Simulation summary

Compound & Symmetry & Method & Basal-plane resistivity scaling figure of merit (ρ$_{0λ}$) [10⁻¹⁶ Ω m²] & VRH Poisson's ratio \\
\hline
IrSr$_{2}$Ge & R3m, no. 160 & PBEsol & 12.67 & 0.344 \\